DFT results

[r2SCAN meta-GGA] PdSnTe in No. 198 (remark: metallic, and in good metals electrons carry most of the heat): ratio of bulk modulus to shear modulus = 2.52, longitudinal wave velocity = 3.99 km/s, shear wave velocity = 2.03 km/s, mean sound speed = 2.28 km/s, θD = 236 K, minimum lattice contribution to the thermal conductivity = 0.54 W m-1 K-1
[r2SCAN meta-GGA] (0001) Au₂MgScZn₂ surface in No. 164, top layer a half layer of Mg, then AuZn: direction-averaged surface stress (tensile positive) = 0.6 N/m
[r2SCAN meta-GGA] ordered ZnSn₀.₅Ge₀.₅N₂ in No. 7, temperature: 300: largest eigenvalue of κ_lat (r2SCAN, phonon BTE, T = 300 K) = 47.65 W m-1 K-1, r2SCAN-BTE orientationally averaged lattice thermal conductivity at 300 K in the isotopically pure limit = 46.48 W m-1 K-1, Γ_4ph/Γ_total of heat-carrying phonons at 300 K (r2SCAN, BTE) = 3.9 %, thermal-conductivity-weighted median phonon mean free path at 300 K from r2SCAN BTE calculations = 415.4 nm, BTE-calculated LTC along the a axis at 300 K using r2SCAN = 41.12 W m-1 K-1, phonon thermal conductivity along b at 300 K from r²SCAN Boltzmann transport calculations = 41.92 W m-1 K-1
[r2SCAN with HSE06 band edges] WN/β-Ga₂O₃(010) (remark: this method failed its lab check): n-type Schottky barrier = 0.54 eV, p-type Schottky barrier = 3.65 eV
[HSE06 hybrid DFT] CsBiSe2 in R3m: mean atomic volume = 34.2 Å3/atom
[r2SCAN meta-GGA] Ba₃InLaP₄ in No. 160: ΔHf = -1.07 eV per atom
[r2SCAN meta-GGA] B₆Np in No. 221: theoretical electronic band gap = 0.00 eV
[GGA-PBEsol] La6N2O2SeS3 in Cm: average high-frequency dielectric constant = 6.452, static refractive index n(0) averaged over directions = 2.540
[r2SCAN meta-GGA] O₆PtSr₂Ti in No. 14, at 600 K: lattice thermal conductivity along the a axis = 2.3 W m-1 K-1, lattice thermal conductivity along the b axis = 2.3 W m-1 K-1, lattice part of the thermal conductivity along c = 2.0 W m-1 K-1
[r2SCAN meta-GGA] Cu₄InSc in No. 216, Cu–In antisite pair, charge: 0: formation energy of a pair of neighbouring anti-site defects = 1.24 eV
[r2SCAN meta-GGA] Ge₆Ta₂W in No. 21: Fermi-level DOS including spin-orbit effects = 0.26 per eV per atom
[r2SCAN meta-GGA] AlPdZn₂ in No. 194: ε2^inter(3 eV) = 18, ε2^inter(5 eV) = 5.2
[r2SCAN + spin-orbit coupling] Ag₃Se₃Y in No. 148, electrons in the conduction band: S (300 K, doping 1e+18 cm⁻³) = -268 μV K⁻¹, S (300 K, doping 1e+19 cm⁻³) = -104 μV K⁻¹, S (300 K, doping 1e+20 cm⁻³) = -30 μV K⁻¹
[GGA-PBEsol] CoFe₃VZr in No. 160 (remark: doubtful): density = 8.224 g/cm^3, mean distance to the closest neighbouring atom = 2.466 Å, a = 4.668 Å, unit-cell edge length c = 11.83 Å, ⟨dNN⟩ (V site, 16-fold coordination) = 2.800 Å
[r2SCAN+rVV10] P6/mmm HfB2(10-11) on R-3c In5Cl9(10-11): smallest cross-interface atomic separation = 2.54 Å, interfacial dipole = -0.96 eV
[r2SCAN meta-GGA] SrMgAg4Sn2 in R-3m: Fermi-level DOS including spin-orbit effects = 0.26 per eV per atom
[r2SCAN shifted to the HSE06 gap] Ca₃N₄Pu in No. 13: index of refraction at 589 nm for light polarized 16° from the c-axis = 2.40, principal refractive index at 589 nm (37° from a) = 2.90, refractive index nb at 589 nm = 3.69
[mBJ+SOC] cubic O₆Pb₂ScTa, at 3 GPa: theoretical electronic band gap = 3.41 eV
[r2SCAN+rVV10] Cs2Na2NpSe4 in C2/m: cohesive energy (E_coh) = 3.63 eV per atom, density = 5.03 g/cm^3, DFT+SOC formation energy = -1.454 eV per atom
[r2SCAN meta-GGA] ZrFeNi in Imma: EFG tensor eigenvalue Vzz for Zr = 0.89 ×10²¹ V/m², quadrupole asymmetry parameter for zirconium = 0.87, magnitude of e²qQ/h at the Zr site = 3.78 MHz, Zr NQR frequency ν_NQR (highest line) = 1.02 MHz, EFG tensor eigenvalue Vzz for Fe = -4.67 ×10²¹ V/m², quadrupole asymmetry parameter for iron = 0.29
[r2SCAN+rVV10 and HSE06] C8H8Br2CoN4 in I4122 (remark: signs depend on the cell's orientation): e14 component of the piezoelectric stress tensor = -0.03 C m⁻²
[HSE06 hybrid DFT] F₂FrH in No. 140: theoretical electronic band gap = 7.83 eV
[r2SCAN with HSE06 band edges] Na3BP2 in P21/c, Ni on Na's site, site 4e at 0.26 0.71 0.18: transition level ε(+/0) measured from the VBM = 0.79 eV, donor ionization energy (+/0) = 1.81 eV, acceptor ionization energy (0/-) = 1.61 eV, transition level ε(0/-) measured down from the CBM = 0.99 eV
[r2SCAN meta-GGA] Al₂C₂N₂ in No. 115, temperature: 300: c-axis κ_lat at 300 K from first-principles Boltzmann transport (r²SCAN) = 35.67 W m-1 K-1